compound; symmetry; functional; result
Cd4Se3Te; Cmmm; DFT (LDA); "volume of the conventional unit cell 369.3 Å³; number of formula units Z 2; volume per atom 23.08 Å³"
Bi2GeTe4; R-3m; rVV10; "volume of the conventional unit cell (hexagonal axes, 21 atoms) 712.0 Å³; volume per atom 33.91 Å³"
CoRu7; Fm-3m; PET-OMat-S (machine-learned potential); volume of the conventional unit cell (Z = 4) 429.9 Å³
Mg3O4Sr; Cmmm; DFT (LDA); "volume of the conventional unit cell 174.9 Å³; number of atoms in the cell 16; volume per atom 10.93 Å³"
Ti4O5N; I212121; DFT-r2SCAN; "volume of the conventional unit cell 849.6 Å³; number of formula units Z 8"
copper diphosphide (CuP2); P21/c; BLYP; "volume of the conventional unit cell 219.2 Å³; number of formula units Z 4; volume per atom 18.27 Å³"
As2S2Se; R-3m; rVV10; "volume of the conventional unit cell (hexagonal axes) 334.1 Å³; number of formula units Z 3; volume per atom 22.28 Å³"
CoCuGe2Y; I-4m2; DFT-PBEsol; volume of the conventional unit cell (10 atoms) 158.8 Å³
Ca8Ni2Zn; Cm; DFT-r2SCAN; volume of the conventional unit cell (22 atoms) 671.0 Å³
MgPt2Sc; P4/mmm; DFT-r2SCAN; "volume of the conventional unit cell 66.48 Å³; number of atoms in the cell 4"
AlB2-type hafnium diboride; P6/mmm; PET-MAD-S 1.6 (machine-learned potential); volume of the conventional unit cell (Z = 1) 29.32 Å³
Sr2CaAu; P4mm; r²SCAN+rVV10; "volume of the conventional unit cell 146.5 Å³; number of formula units Z 1"